First-principles data

formula  symmetry  system  method  remark  energy barrier for H2O dissociation from the molecularly adsorbed state (r²SCAN) [eV]  r²SCAN barrier height Eb for dissociative chemisorption of gaseous H2O [eV]  H2O dissociated-state energy with the fragments next to each other (r2SCAN meta-GGA) [eV]  ETS(H2O dissociation, r²SCAN) [eV]
ordered FeGa0.2Al0.8  P4/mmm  (001)-oriented surface  r²SCAN  on (001), next to Ga  0.77  0.48  -0.25  0.482
BiThTe  P4/nmm  (001)-oriented surface  r²SCAN  on (001), O next to Th, H to Te  1.11  0.27  -0.16  0.27